WC run on W (space group Im-3m) finished: unit cell volume (2 atoms) = 31.62 Å³